First-principles data

Compound & Symmetry & Functional & Remark & Result \\
\hline
glassy Se0.52Te0.32Ga0.16 & - & r2SCAN+rVV10 & a learned potential made the glass & ρ 4.991 g cm⁻³; Young's modulus E 20.100 GPa; average coordination number 2.543; mean bond length 2.529 Å; formation energy -0.180 eV/atom \\
Ta2Mn3Ge & P63/mmc & r2SCAN & - & mass density 11.90 g cm⁻³; energy relative to the most stable decomposition products -11 meV atom⁻¹; cohesive energy of the solid 5.14 eV/atom; total density of states (TDOS) at EF 0.75 per eV per atom \\
Re3Ni7 & C2/m & revTPSS & - & mass density 13.90 g cm⁻³; total density of states (TDOS) at EF 0.93 per eV per atom \\
LiBe4N3 & R-3m & r2SCAN & - & mass density 2.52 g cm⁻³; energy relative to the most stable decomposition products 22 meV atom⁻¹; cohesive energy of the solid 5.01 eV/atom \\
Ti6FeGe2 & P-62m & r2SCAN & - & mass density 5.77 g cm⁻³ \\
Lu6Ni2Sn & Immm & PBEsol & - & mass density 10.51 g cm⁻³; energy relative to the most stable decomposition products 16 meV atom⁻¹; total density of states (TDOS) at EF 0.81 per eV per atom \\
Ca2CuSn2As & R3m & r2SCAN & - & mass density 5.03 g cm⁻³; energy relative to the most stable decomposition products 38 meV atom⁻¹; cohesive energy of the solid 3.62 eV/atom \\
Ti3Mo5 & Cmmm & r2SCAN & - & mass density 8.286 g cm⁻³; nearest-neighbor distance averaged over all atoms 2.694 Å; a-axis length 6.314 Å; unit-cell parameter b 8.736 Å; length of lattice vector c 4.530 Å; average nearest-neighbor distance at the 8-coordinate Ti site 2.731 Å \\
Sr3GeSe4 & I-43m & r2SCAN+rVV10 & - & mass density 4.72 g cm⁻³; energy relative to the most stable decomposition products 90 meV atom⁻¹; cohesive energy of the solid 4.35 eV/atom \\
In2AlP3 & I-4m2 & r2SCAN+rVV10 & - & mass density 4.09 g cm⁻³; energy relative to the most stable decomposition products 14 meV atom⁻¹; cohesive energy of the solid 3.74 eV/atom \\
glassy Ti0.46Nb0.32Ta0.22O2.27 & - & r2SCAN+rVV10 & a learned potential made the glass & ρ 4.99 g cm⁻³ \\
L12 CoNi3 & - & r2SCAN & - & mass density 9.16 g cm⁻³; energy relative to the most stable decomposition products 29 meV atom⁻¹; cohesive energy of the solid 4.66 eV/atom; total density of states (TDOS) at EF 1.27 per eV per atom \\
ScTiSi & I4/mmm & r2SCAN & - & mass density 3.66 g cm⁻³; energy relative to the most stable decomposition products 22 meV atom⁻¹; cohesive energy of the solid 5.18 eV/atom; total density of states (TDOS) at EF 0.59 per eV per atom \\
Ca2AlNbO6 & I4/m & r2SCAN & - & mass density 4.43 g cm⁻³ \\
BaSrCuGa & R3m & r2SCAN+rVV10 & - & mass density 4.27 g cm⁻³ \\
amorphous In58Ga26Zn11Zr5 oxide & - & r2SCAN+rVV10 & a learned potential made the glass & ρ 6.257 g cm⁻³; Young's modulus E 104.710 GPa; mean cation coordination number 5.222; mean bond length 2.080 Å; formation energy -1.919 eV/atom \\